First-principles data

Compound & Space group & Functional & Remark & Result \\
\hline
Au9Zr & C2/m & r²SCAN & - & bare plasma frequency ω_pl 4.39 eV; rms electron group velocity at E_F 6.10 ×10⁵ m/s; figure of merit ρ_0λ 17.0 ×10⁻¹⁶ Ω m²; smallest intraband plasma frequency 3.97 eV; max. plasma freq. 4.75 eV; ρλ along the most favorable axis 15.8 ×10⁻¹⁶ Ω m² \\
Ca2SrGeN & P4/mmm & r²SCAN & - & worst-axis resistivity scaling figure of merit ρ_0 × λ 116 ×10⁻¹⁶ Ω m² \\
Ga3K2 & I4/mmm & r2SCAN+D3(BJ)-ATM & - & volume per atom 27 Å³ per atom \\
Sc4N3 & Cmmm & r²SCAN & - & volume per atom 13 Å³ per atom \\
ZrCuBiS4 & Imma & r²SCAN & - & maximum phonon frequency 339 cm⁻¹; ⟨ω_ph⟩ 180 cm⁻¹; Debye temperature from the mean phonon frequency 344 K; maximum phonon gap width Δω_max 0 cm⁻¹; ZPE 33.4 meV per atom; mass-specific isochoric heat capacity at 298 K 0.329 J/g·K \\
MnTeO3 & Pnma & r2SCAN+U and HSE06 & - & electronic dielectric constant 4.48; ε_ionic 12.5; refractive index 2.12; birefringence magnitude 0.137; optical reflectivity at photon energies below E_g 0.128; electronic polarisability 8.43 Å³ per formula unit \\
ZnBaAsF & P4/nmm & r2SCAN + SOC & The undoped crystal's own electrons and holes change the coefficient by 10 μV/K or more up to 10¹⁸ per cm³ at 600 K and up to 10¹⁹ at 900 K, and the second set's often at heavier doping and lower temperature too. Those values, of which some even have their sign reversed, hang on the gap, and on giving electrons and holes the same relaxation time. r2SCAN usually makes a gap too narrow. HSE06 gives these bands a gap of 0.91 eV & S (undoped, τ ∝ 1/DOS, 300 K) -762 μV/K; S (undoped, τ ∝ 1/DOS, 600 K) -430 μV/K; S (undoped, τ ∝ 1/DOS, 900 K) -317 μV/K \\
yttrium tritelluride & Cmcm & r2SCAN+rVV10 & - & formation energy per atom -1.1 eV/atom \\
C7H9FN2O2 & P-1 & r2SCAN+rVV10 & - & mean Bader basin volume V_Bader of C 7.7 Å3; mean Bader basin volume V_Bader of H 6.1 Å3; mean Bader basin volume V_Bader of O 15.7 Å3; mean Bader basin volume V_Bader of N 14.1 Å3; mean Bader basin volume V_Bader of F 15.6 Å3 \\
weberite-type NbGd3O7 & C222_1 & r²SCAN & - & rms vibrational amplitude of gadolinium along a single axis at T = 298 K 0.072 angstrom; rms vibrational amplitude of niobium along a single axis at T = 298 K 0.064 angstrom; rms vibrational amplitude of oxygen along a single axis at T = 298 K 0.093 angstrom \\
film of cubic LaAlO3(110) on cubic Si(110) & - & r2SCAN+rVV10 & - & W_sep 2.11 J/m^2; shortest distance across the interface 1.75 angstrom; interface dipole potential -2.55 eV \\
MoScBa2O6 & I4/mmm & r2SCAN+U & - & valence-band hole effective mass within the ab plane 2.6 mₑ; c-axis hole effective mass 11 mₑ \\